DFT results

| Compound | Space group | Theory | Result |
|---|---|---|---|
| Mg2Cd2ZnTe5 | R3m | r²SCAN | volume of the conventional unit cell (hexagonal axes) 999.2 Å³; number of formula units Z 3 |
| Mo<sub>2</sub>O<sub>6</sub>W | #156 | rev-vdW-DF2 | cell volume V 102.9 Å³; number of atoms in the cell 9; volume per atom 11.43 Å³ |
| Y2GaAu | Amm2 | PET-OMAD-S (machine-learned potential) | conventional cell volume (Z = 2) 184.0 Å³ |
| Fe<sub>3</sub>GeSn | #166 | PET-OMat-S (machine-learned potential) | volume of the unit cell (hexagonal axes, 30 atoms) 452.6 Å³; volume per atom 15.09 Å³ |
| CdF<sub>6</sub>Pb<sub>2</sub> | #164 | HSE | volume of the conventional unit cell 145.4 Å³; number of atoms in the cell 9 |
| AlInPSb | #115 | r²SCAN | unit cell volume 218.4 Å³; number of formula units Z 2 |
| Ni2MnIn | Fm-3m | r²SCAN | cell volume (16 atoms) 218.9 Å³; volume per atom 13.68 Å³ |
| ordered Ga<sub>0.5</sub>In<sub>0.5</sub>As | #12 | r²SCAN | unit-cell volume (8 atoms) 167.2 Å³ |
| MnSbV | #189 | r²SCAN | volume of the conventional unit cell 169.1 Å³; number of formula units Z 3 |
| P<sub>4</sub>SbY<sub>5</sub> | #166 | PET-OMAD-S (machine-learned potential) | volume of the unit cell (hexagonal axes) 695.5 Å³; number of formula units Z 3 |
| BaN<sub>2</sub>Zn<sub>2</sub> | #164 | r²SCAN | unit cell volume 73.30 Å³; number of formula units Z 1 |
| KAgBr3 | C2/m | r²SCAN+rVV10 | unit cell volume (20 atoms) 590.8 Å³ |